Simulation summary

## tetragonal Cs2HgGeTe4 [I-42m]
r²SCAN+rVV10 results
mean atoms-in-molecules (AIM) charge on Cs: 0.75 e
mean atoms-in-molecules (AIM) charge on Hg: 0.19 e
mean atoms-in-molecules (AIM) charge on Ge: 0.48 e
mean atoms-in-molecules (AIM) charge on Te: -0.54 e

## monoclinic Ag2RuO2F4(110) slab [C2/m], terminated by F over Ag, from the bulk band edges
r²SCAN+rVV10 results
surface ionisation energy: 6.6 eV

## tetragonal BeMgSn2P4 [I-42m]
PET-OMat-S+D3(BJ) (machine-learned potential) results
VRH shear modulus G: 37.42 GPa
isotropic Young's modulus in the Voigt–Reuss–Hill (VRH) scheme: 95.02 GPa
elastic stiffness constant C11: 108.2 GPa
elastic stiffness constant C12: 51.80 GPa
elastic stiffness constant C13: 52.84 GPa
elastic stiffness constant C33: 90.01 GPa

## tetragonal BaRhPdSb2(100) slab [P4/nmm], t_film = 9.4 Å
PET-MAD-S 1.6 (machine-learned potential) results
surface energy: 0.7 J m⁻²

## rhombohedral Sc3Hf5P8 [R-3m]
r²SCAN results
resistivity–mean free path product along the worst axis: 14.8 ×10⁻¹⁶ Ω m²

## NiMn2TiO6 [R3]
HSE results
net magnetic moment μ: 0.6 μB per atom

## monoclinic Y5SnSe5 [C2/m]
r²SCAN+rVV10 results
wavelength of the reflectance dip: 520 nm
reflectivity at the dip wavelength: 23 %

## diamond(110) covered by TaPd3
r²SCAN with HSE06 band edges results
remark: this method failed its lab check
ΦBn: 4.27 eV
ΦBp: 1.03 eV

## orthorhombic Sc2ZnGa5 [Pbam]
r²SCAN results
plasma frequency: 5.60 eV
Fermi velocity vF (rms): 8.31 ×10⁵ m/s
bulk resistivity × electron mean free path: 14.0 ×10⁻¹⁶ Ω m²
smallest principal plasma frequency: 5.35 eV
largest principal value of ωp: 5.81 eV
figure of merit ρλ along the optimal transport axis: 12.6 ×10⁻¹⁶ Ω m²

## monoclinic GaAl7N8 [Cm]
r²SCAN shifted to the HSE06 gap results
n∞: 2.02
optical dielectric constant: 4.08
589 nm refractive index: 2.06
optical anisotropy Δn in the long-wavelength limit: 0.034
double refraction for 589 nm light: 0.038
Vd: 42

## monoclinic LiCrP2Se6 [C2]
r²SCAN with spin–orbit coupling results
magnetocrystalline anisotropy K: 0.054 MJ/m³
magnetocrystalline anisotropy energy: 0.077 meV per magnetic atom
spin magnetization: 0.15 T

## CaFe2O4 [Pnma]
a learned potential, on slabs that it relaxed and DFT didn't results
area-weighted surface energy of the Wulff shape (MLIP-relaxed slabs, no DFT relaxation): 1.47 J m⁻²
relative area of the predominant {hkl} family on the equilibrium crystal shape (ECS), from MLIP-optimized slabs without DFT reoptimization: 35 %
Wulff shape flatness (MLIP-relaxed slabs, no DFT relaxation): 1.14
Wulff shape elongation (MLIP-relaxed slabs, no DFT relaxation): 1.01
Wulff shape sphericity (MLIP-relaxed slabs, no DFT relaxation): 0.95

## cubic Rb3BiS3 [P2_13]
r²SCAN+rVV10 results
energy above the convex hull: 0.0 meV atom⁻¹
cohesive energy (E_coh): 3.18 eV per atom
density ρ: 4.01 g/cm^3
formation energy with SOC: -1.105 eV per atom

## BiTa2O6F [Imma], holes
HSE06 with spin–orbit coupling results
Seebeck coefficient at 900 K and a carrier concentration of 1e+18 cm⁻³: 856 μV K⁻¹
Seebeck coefficient at 900 K and a carrier concentration of 1e+19 cm⁻³: 657 μV K⁻¹
Seebeck coefficient at 900 K and a carrier concentration of 1e+20 cm⁻³: 459 μV K⁻¹
Seebeck coefficient at 900 K and a carrier concentration of 1e+21 cm⁻³: 260 μV K⁻¹

## tetragonal SnPbTe2 [P4/nmm], superlattice with a 4 + 4 repeat
HSE results
cell volume per atom: 33 Å³ per atom

## tetragonal Sr2Cu3Ga5 [P-4m2]
r²SCAN results
heat of formation: -0.3 eV per atom

## zinc selenide (ZnSe), Cr replacing Zn (Cr_Zn)
HSE results
transition level ε(+/0) measured from the VBM: 0.52 eV
transition level ε(+/0) measured down from the CBM: 1.89 eV
transition level ε(0/-) measured from the VBM: 2.15 eV
transition level ε(0/-) measured down from the CBM: 0.26 eV
experiment: ZnSe (F-43m): defect level above the valence band 0.46 eV (for Cr, donor (0/+), substitutional on cation site), defect level above the valence band 0.44 eV (for Cr, single donor (0/+)), defect level above the valence band 2.26 eV (for Cr, acceptor (-/0), substitutional on cation site), defect level above the valence band 2.1 eV (for Cr, acceptor (-/0), substitutional on cation site)

## Sr4Zr3O10 [Pbca], (001) surface
r²SCAN results
surface ionisation energy: 4.4 eV

## orthorhombic CaAcPH2 [Cmcm]
r²SCAN results
average electron effective mass: 0.36 m0

## (Ba0.25Sr0.75)2In2O5 [Ima2], random substitutional alloy
HSE results
computed E_gap with SO coupling: 2.29 eV
computed direct band gap: 2.29 eV
computed bowing parameter b of the energy gap: -0.10 eV

## BaSr2CaAg [P4/mmm]
r²SCAN results
resistivity–mean free path product along the worst axis: 31.6 ×10⁻¹⁶ Ω m²
degree of spin polarization of the current: 13 %

## wolframite-type MgMoO4 [P2/c], -1.2% biaxial strain in the (001) plane
GGA-PBEsol results
ΔE vs. the undeformed cell: 2.402 meV atom⁻¹
average in-plane stress (tensile positive): -2.993 GPa

## orthorhombic Sc5SbSe4 [Immm]
r²SCAN results
bulk modulus K: 83 GPa

## a-Tm0.7Ta0.3O1.8/GaN
r²SCAN with hybrid band edges results
remark: a learned potential made the glass; this method failed a lab check: barrier for electrons; 4f levels left out
electron barrier height: 1.75 eV

## trigonal CaBeSbH [P3m1]
r²SCAN results
computed band gap: 1.6 eV

## orthorhombic Rh2Pd5Au6Hg2Cd12 [Cmmm]
r²SCAN results
cell volume per atom: 18 Å³ per atom

## ZnAu2F12 [C2/c]
r²SCAN results
energy above the convex hull: 0.0 meV atom⁻¹
cohesive energy (E_coh): 2.60 eV per atom
density ρ: 5.82 g/cm^3
formation energy with SOC: -1.377 eV per atom

## Sr2CaSb2 [P-3m1]
r²SCAN+rVV10 results
shear modulus: 14.6 GPa
elastic modulus (E): 38.5 GPa
Poisson coefficient: 0.31
density ρ: 4.19 g/cm^3
B: 34.0 GPa
universal anisotropy: 1.7

## monoclinic Li5Ni5Sn2O12 [C2]
HSE results
largest unsigned sphere-projected magnetic moment among nickel sites: 1.69 Bohr magnetons
largest unsigned sphere-projected magnetic moment among oxygen sites: 0.13 Bohr magnetons

## Ag2Ni2PtO6 [C2/m]
r²SCAN+U results
cell volume per atom: 12 Å³ per atom

## monoclinic Ba3Ag2Al4 [C2/m]
r²SCAN results
plasma frequency: 2.41 eV
Fermi velocity vF (rms): 3.22 ×10⁵ m/s
bulk resistivity × electron mean free path: 29.0 ×10⁻¹⁶ Ω m²
smallest principal plasma frequency: 1.80 eV
largest principal value of ωp: 3.13 eV
figure of merit ρλ along the optimal transport axis: 17.4 ×10⁻¹⁶ Ω m²

## monoclinic Cu2SiS3 [Cc], (001) in-plane biaxial strain of -1.5%
GGA-PBEsol results
average electron effective mass: 0.23 m0